triclinic TlMnBr<sub>4</sub> in P-1
functional: r2SCAN+U+rVV10
normalized first moment of the occupied Br 4p projected density of states about the VBM: -1.91 eV